Simulation summary

According to r²SCAN, Y$_2$MgNi$_2$ in P4/mbm has a unit cell volume (Z = 2) of 202.0 Å³.